According to r²SCAN, against HSE06's band edges, Zr on Mo's site in Sr3MoO6 (R-3) has a distance of the deepest charge transition level from the closer band edge of 1.80 eV.